WC run on rock-salt BaTe, under biaxial strain of +1% in the (001) plane finished: calculated band gap = 1.39 eV
r²SCAN run on KFeAs2 (P2_1/m) finished: calculated band gap = 0.00 eV
HSEsol run on 2H-SnS2 (P-3m1), +2% biaxial strain in the (0001) plane finished: calculated band gap = 1.78 eV; vs experimental value: unstrained SnS2 (CdI2 type, P-3m1): band gap 2.22 eV (single crystal, 300 K, indirect, allowed transitions, optical absorption)
PBEsol run on Sc2GeSiO7 (Cm) finished: calculated band gap = 4.34 eV
r²SCANh run on BiTh2ON (I-4m2) finished: calculated band gap = 1.08 eV
HSE06 run on LiBe4B3N6 (P-3m1) finished: calculated band gap = 2.81 eV
PBE run on Cu (Fm-3m), -2.25% biaxial strain in the (001) plane finished: calculated band gap = 0.00 eV; vs experimental value: unstrained Cu (Fm-3m): band gap 0 eV (a metal, no gap)
rev-vdW-DF2 run on CrCo3Tl2Se4 (P-4m2), under +1.2% shear between [110] and [001] (remark: doubtful) finished: calculated band gap = 0.00 eV